DFT results

Compound & Space group & Method & Remark & Magnetic moment [μB per formula unit] \\
\hline
hexagonal CeHICl & P6$_{3}$mc & r2SCAN+rVV10 & - & 1.0 \\
hexagonal CdCaSe$_{2}$ & P6$_{3}$/mmc & DFT-r2SCAN & - & 0.00 \\
orthorhombic Ni$_{11}$CeSb & Imm2 & DFT-PBE & - & 1.58 \\
cubic Ni$_{6}$CoFe & Fm$\bar{3}$m & DFT-r2SCAN & - & 9.44 \\
rhombohedral Fe$_{3}$Se$_{3}$S & R$\bar{3}$m & PBEsol+SOC & another spin order may be lower & 6.70 \\
tetragonal Y$_{5}$SiTe$_{4}$ & I4/m & r2SCAN+rVV10 & - & 0.00 \\
cubic Pt$_{3}$LaSe$_{4}$ & Pm$\bar{3}$n & r2SCAN+rVV10 & - & 0.00 \\
tetragonal Bi$_{2}$Ti$_{2}$K$_{2}$O & I4/mmm & DFT-r2SCAN & - & 0.00 \\
cubic InRh$_{3}$ & Pm$\bar{3}$m & DFT-r2SCAN & - & 0.00 \\
tetragonal AlCd$_{2}$AgO$_{4}$ & I$\bar{4}$2m & B3LYP & - & 0.00 \\
BaEuCu2Se2F2 & P4mm & mBEEF & - & 7.00 \\
D019 GaFe$_{3}$ & - & PBEsol+SOC & - & 6.34 \\
Ru2TiSi & Fm-3m & DFT-r2SCAN & - & 0.00 \\
orthorhombic FeCaB$_{4}$ & Pbam & DFT-r2SCAN & - & 0.00 \\
KAgGa2O4 & Pc & DFT-HSE06 & - & 0.00 \\
tetragonal AlVHf$_{2}$ & P4/mmm & TASK & - & 1.87 \\
rhombohedral CoFe$_{3}$MgSc & R3m & DFT-r2SCAN & - & 7.89 \\
monoclinic MoVO$_{5}$ & Cc & r2SCAN+U & - & 0.00 \\
MnPt & Pm-3m & DFT-r2SCAN & - & 0.55 \\
ZnIn2GeN4 & Pc & HSE06+D3 & - & 0.00 \\
triclinic FeC$_{2}$N$_{2}$S$_{2}$ & P$\bar{1}$ & vdW-DF-C09 & - & 0.00 \\
NaRe2O6 & Fm-3m & DFT-r2SCAN & - & 0.00 \\
hexagonal Re$_{2}$Ta$_{3}$Ge$_{3}$C & P6$_{3}$/mcm & DFT-r2SCAN & - & 0.00 \\
rhombohedral Pd$_{3}$Ge$_{4}$ & R$\bar{3}$m & DFT-r2SCAN & - & 0.00 \\
Zr3C2Bi & P63/mmc & DFT-r2SCAN & - & 0.00 \\
hexagonal InAuO$_{2}$ & P6$_{3}$/mmc & DFT-r2SCAN & - & 0.00 \\
WO(PO4)F & Cmcm & HSE06+D3 & - & 0.00 \\
Hf3Ti4Fe16In & P-43m & DFT-r2SCAN & - & 28.86 \\
monoclinic Hf$_{4}$SrN$_{6}$ & C2/m & DFT-r2SCAN & - & 0.00 \\
hexagonal Al$_{2}$CaP$_{2}$ & P6$_{3}$/mmc & DFT-r2SCAN & - & 0.00 \\
layered alpha-AlLiO$_{2}$ & - & r2SCAN+rVV10 & - & 0.00 \\
monoclinic FeCeSb$_{2}$ & C2/m & DFT-r2SCAN & - & 2.09 \\